Computed values

DFT-r2SCAN run on CdSnAsSb in #160, (11-20) slab, film thickness 4.4 Å finished: surface energy σ = 0.40 J m-2